DFT results

crystal & space group & system & functional & strain perpendicular to the (001) plane [%] \\
\hline
NiAl4 & I4/m & -2.4% equibiaxial strain in (001) & DFT-r2SCAN & 1.885 \\